Compound  Symmetry  Case  Method  Remark  Mean electron effective mass [m_e]
UO₂  Fm3̄m, #225  -  r2SCAN+U  -  4.20
In₂F₃  C2/m, #12  -  vdW-DF  -  0.76
AgHS  Aem2, #39  -  DFT-LDA  -  0.45
PbMgSeTe  P6₃mc, #186  -  DFT (PBEsol)  -  0.32
Ac₄Cd₄As₃PO₄  I4mm, #107  -  DFT (PBEsol)  -  0.14
Ba₅Hf₄S₁₃  I4/mmm, #139  -  r2SCAN+rVV10  -  0.29
Mg2GeS4  P-3m1  -  DFT (PBEsol)  -  0.26
Be(NH₃)₂F₂  P2₁/c, #14  -  r2SCAN+rVV10  -  0.57
Zn₄Se₃Te  P3m1, #156  -  TASK  -  0.17
BeMg₃Te₂S₂  Cm, #8  -  r2SCAN meta-GGA  doubtful  0.51
C₉H₁₉O₅P  P1̄, #2  -  r2SCAN+rVV10  -  1.00
CsK₃Zn₂H₈  P3̄m1, #164  -  r2SCAN meta-GGA  -  0.87
Rb₃La₃HfS₈  R3̄m, #166  -  r2SCAN+rVV10  -  0.72
K₂PbHgF₆  P4mm, #99  -  r2SCAN meta-GGA  -  0.76
Rb₂KTlI₄  P2/m, #10  -  r2SCAN+rVV10  -  0.58
Ag₂GeO₃  Cmc2₁, #36  -  r2SCAN meta-GGA  -  0.35
Sc₃SbIn₂F₁₄  Imm2, #44  P = 5 GPa  r2SCAN meta-GGA  -  3.42
LiCu₂BP₂O₈(OH)₂  C2/c, #15  -  r2SCAN meta-GGA  -  9.20
FeAsTe  P2₁, #4  -  r2SCAN meta-GGA  -  2.90
CsLaSiSe4  P21  -  r2SCAN+rVV10  -  1.40
CaBr₂·6H₂O  P321, #150  -  r2SCAN+rVV10  -  0.42
NiMn₂(PO₄)₃  C2, #5  -  r2SCAN+U  -  1.60